Computed values

compound, space group, method, result
monoclinic Ti6Ni5Zn, "C2/m, #12", r²SCAN, titanium 3d density of states at the Fermi energy per eV per titanium atom 0.90; nickel 3d density of states at the Fermi energy per eV per nickel atom 0.42; zinc 3d density of states at the Fermi energy per eV per zinc atom 0.020
tetragonal TiNiPtGa, "I-4m2, #119", r²SCAN, titanium 3d density of states at the Fermi energy per eV per titanium atom 0.30; nickel 3d density of states at the Fermi energy per eV per nickel atom 0.16; platinum 5d density of states at the Fermi energy per eV per platinum atom 0.046; gallium 4s density of states at the Fermi energy per eV per gallium atom 0.002; gallium 4p density of states at the Fermi energy per eV per gallium atom 0.072
Bi3Te2Se, P-3m1, r2SCAN+rVV10, bismuth 6s density of states at the Fermi energy per eV per bismuth atom 0.004; bismuth 6p density of states at the Fermi energy per eV per bismuth atom 0.052; tellurium 5s density of states at the Fermi energy per eV per tellurium atom 0.007; tellurium 5p density of states at the Fermi energy per eV per tellurium atom 0.013; selenium 4p density of states at the Fermi energy per eV per selenium atom 0.007
Ba2Au5Ga3, P-4m2, r²SCAN, barium 5d density of states at the Fermi energy per eV per barium atom 0.33; gold 5d density of states at the Fermi energy per eV per gold atom 0.070; gallium 4s density of states at the Fermi energy per eV per gallium atom 0.050; gallium 4p density of states at the Fermi energy per eV per gallium atom 0.42
rhombohedral Ti2NbN, "R-3m, #166", r²SCAN, titanium 3d density of states at the Fermi energy per eV per titanium atom 0.84; niobium 4d density of states at the Fermi energy per eV per niobium atom 0.95; nitrogen 2p density of states at the Fermi energy per eV per nitrogen atom 0.053
orthorhombic ScNi5Ge2, "Immm, #71", r²SCAN, scandium 3d density of states at the Fermi energy per eV per scandium atom 0.49; nickel 3d density of states at the Fermi energy per eV per nickel atom 0.64; germanium 4s density of states at the Fermi energy per eV per germanium atom 0.033; germanium 4p density of states at the Fermi energy per eV per germanium atom 0.31
orthorhombic Cu2ZrSi, "Cmcm, #63", r²SCAN, copper 3d density of states at the Fermi energy per eV per copper atom 0.086; zirconium 4d density of states at the Fermi energy per eV per zirconium atom 0.83; silicon 3p density of states at the Fermi energy per eV per silicon atom 0.12
VCoAs, F-43m, r²SCAN, vanadium 3d density of states at the Fermi energy per eV per vanadium atom 1.47; cobalt 3d density of states at the Fermi energy per eV per cobalt atom 0.78; arsenic 4s density of states at the Fermi energy per eV per arsenic atom 0.011; arsenic 4p density of states at the Fermi energy per eV per arsenic atom 0.10